We ran r²SCAN on LaZnAsN (P6$_3$mc, hexagonal) and found that its CIELAB lightness L* is 52, its CIELAB a* is 18, its b* coordinate in CIELAB colour space is 14 and its chroma in the CIE L*a*b* colour space is 23. We ran r²SCAN on SrCdBiF (P4/nmm, tetragonal) and found that its lowest zone-center optical phonon frequency (negative if imaginary) is 42.48 1/cm. When Hf2Pt3 (I4/mmm) is calculated with r²SCAN, the lowest zone-center optical phonon frequency (negative if imaginary) is 72.89 1/cm. When SbOBr (P4/nmm, tetragonal) (+4.5% biaxial strain in the (001) plane, other dimensions held) is calculated with vdW-DF-cx (remark: doubtful: it relaxed to a cell whose proportions differ from the given one's by over 8%), the calculated direct band gap is 1.238 eV. When FeCo$_6$ (C2/m, monoclinic) is calculated with r²SCAN, the maximum local magnetic moment is 2.96 μB, the magnetisation μ$_{0M}$ is 2.15 T, the absolute DOS spin polarization at E$_F$ is 69 % and the energy gain of the FM state over the most stable alternative spin configuration is 174 meV per magnetic atom. We ran r2SCAN + spin-orbit coupling on Ni$_3$MoTe$_4$ (P-43m, cubic) and found that its orbital magnetic moment of nickel with spins along the a axis is 0.032 μB and its orbital magnetic moment of molybdenum with spins along the a axis is -0.013 μB. We ran r2SCAN+rVV10 on cubic In$_2$O$_3$(100) on top of rock-salt KF(100) and found that its shortest interfacial contact distance is 2.05 angstrom. When YAgSe$_2$ (C2/m, monoclinic) is calculated with DFT-LDA, the hole effective mass m$_h$* harmonically averaged over directions is 0.306 mₑ. We ran HSE on NiSeO3 (Pnma) and found that its calculated smallest valence-to-conduction band separation at the same k-point is 4.47 eV. We ran r²SCAN on GeSe$_2$ (P6$_3$mc, hexagonal) (-4.5% biaxial strain in the (0001) plane) and found that its density of electronic states g(E) within roughly 0.2 eV on either side of the Fermi level is 0.225 states/eV per atom. When PbCd(SeO3)2 (R-3) is calculated with r²SCAN, the m$_e$* is 0.73 mₑ. When Rb$_2$OsBrCl$_6$ (P-1, triclinic) is calculated with r2SCAN+rVV10 shifted to the HSE06 gap, the calculated absorption threshold measured from the band-gap energy is 0.00 eV, the direct absorption onset at α = 10 μm⁻¹ is 0.93 eV, the direct optical absorption coefficient α at λ = 589 nm is 18 per μm and the η$_{max}$ of an ideal 0.5 μm thick solar cell (direct transitions only) is 26.4 %. We ran r2SCAN+D3(BJ) on SrN$_3$I (P2$_1$/m, monoclinic) and found that its lowest zone-center optical phonon frequency (negative if imaginary) is 54.01 1/cm, its average high-frequency dielectric constant is 3.583 and its long-wavelength refractive index n$_∞$ averaged over polarisation directions is 1.893. When the neutral tellurium vacancy in ZnTe (Te-rich) is calculated with r2SCAN+rVV10, the E$_f$ (unrelaxed) is 4.44 eV and the net magnetic moment change Δμ is 0.0 μB. We ran r²SCAN on Y$_3$Pt$_2$CuIn$_3$ (P-62m, hexagonal) and found that its spectral reflectance R(λ) at 450 nm is 47 %, its spectral reflectance R(λ) at 550 nm is 53 %, its spectral reflectance R(λ) at 633 nm is 54 % and its spectral reflectance R(λ) at 650 nm is 55 %. When the (11-20) facet of La$_2$RuAlO$_6$ (R-3, rhombohedral) (11.1 Å film) is calculated with HSE, the total magnetic moment per atom is 0.10 μB per atom. We ran r²SCAN on Mn2FeNi9 (P4/mmm) and found that its total magnetic moment per atom is 1.37 μB per atom. When Sc$_2$IrCu (P4/mmm, tetragonal) is calculated with r²SCAN, the bare conduction-electron plasma energy E$_p$ is 5.31 eV, the minimum Drude plasma frequency over polarization directions is 4.67 eV, the position of the lowest plasmon resonance is 13.20 eV, the −ε′/ε″ (633 nm) is 0.09, the solar absorptance α$_s$ (opaque) is 43 % and the daylight transmittance of a 10 nm film is 38 %. When BaEu$_2$ZnO$_5$ (Pnma, orthorhombic) is calculated with r²SCAN, the electron DOS mass m$_{de}$ is 8.2 mₑ, the CB effective density of states at 300 K is 5.8e+20 cm⁻³, the spacing of the two lowest conduction bands in the spin channel of the CBM is 0.00 eV, the energy separation to the opposite-spin conduction band minimum is 3.25 eV, the effective mass of a hole (m*$_h$) is 2.7 mₑ and the hole density-of-states effective mass is 4.6 mₑ. When the monoclinic Ta$_2$O$_5$(100)/cubic LaAlO$_3$(110) interface is calculated with r2SCAN+rVV10 with HSE06 band edges, the valence-band offset (Ta$_2$O$_5$ minus LaAlO$_3$) is -0.21 eV and the conduction-band offset (Ta$_2$O$_5$ minus LaAlO$_3$) is -0.39 eV. When a disordered solid solution of Y$_2$Mo$_{0.5}$Mn$_{1.5}$O$_7$ (Fd-3m, cubic) is calculated with r2SCAN+U, the mixing energy is -6.1 meV/atom, the Ω (regular solution model) is -0.180 eV per shared site, the spin magnetisation per atom is 0.50 μB per atom, the density is 5.49 g/cm³ and the excess volume relative to Vegard's law is 1.3 %. When ZrPt$_2$Cu (I4/mmm, tetragonal) is calculated with HSE, the density of electronic states g(E) within roughly 0.2 eV on either side of the Fermi level is 0.329 states/eV per atom, the average v$_F$ is 6.508 10⁵ m/s, the Hill shear modulus is 81.00 GPa, the Young's modulus E in the Hill approximation is 214.7 GPa, the elastic stiffness c11 is 260.5 GPa and the elastic stiffness c12 is 176.6 GPa. We ran r2SCAN+rVV10 on monolayer PbI$_2$ supported on Nb$_2$CS$_2$ and found that its ideal work of separation (unrelaxed) is 0.209 J m-2, its vertical distance between the monolayer and the surface is 3.52 angstrom, its WF of the contact is 5.89 eV and its ΔE$_{vac}$ on adding the sheet is -0.166 eV. We ran r2SCAN+rVV10 on C7H15NO3 (P21) and found that its pressure coefficient of the band gap dE_g/dP is 8.6 meV/GPa, its calculated band gap volume deformation potential is -0.13 eV, its calculated volume deformation potential of the minimum direct band gap is -0.28 eV and its incompressibility K is 15.1 GPa. We ran r²SCAN on the (100) surface of TaNbSn (I4mm) (7.0 Å film) and found that its surface energy per unit area is 2.27 J m-2. We ran r²SCAN on LaMg$_2$Ni$_9$ (R-3m, rhombohedral) and found that its centroid of the La-projected phonon DOS is 111 1/cm, its centroid of the Mg-projected phonon DOS is 227 1/cm and its centroid of the Ni-projected phonon DOS is 184 1/cm. We ran r²SCAN on a vacancy–silicon defect pair ($\mathrm{V_{N}}$–$\mathrm{Si_{Al}}$) in AlN (remark: Si_Al–v_N(+4) may not be converged) and found that its metastable (4+/3+) thermodynamic transition level above the valence band edge is -0.07 eV. We ran HSE on Cu$_4$CrSe$_4$ (I-42m, tetragonal) and found that its calculated band gap in one spin channel is 2.77 eV. When CeAcB$_{12}$ (P4/mmm, tetragonal) is calculated with r²SCAN, the bulk resistivity times mean free path along the axis where the product is largest is 19.4 ×10⁻¹⁶ Ω m². We ran r²SCAN on Sc$_2$Pd$_2$Ag (C2/c, monoclinic) and found that its unsigned quadrupole coupling constant (QCC) of Pd is 182 MHz, its highest ν$_{NQR}$(Pd) is 49.9 MHz, its EFG tensor eigenvalue V$_{zz}$ for Ag is 6.18 ×10²¹ V/m² and its η$_Q$(Ag) is 0.98. When westerveldite (FeAs) is calculated with r2SCAN + spin-orbit coupling, the Fe orbital magnetic moment (spin quantization axis along b) is 0.047 μB. When Rb$_2$SiAs$_2$ (Ibam, orthorhombic) is calculated with HSE, the calculated electronic band gap is 1.71 eV.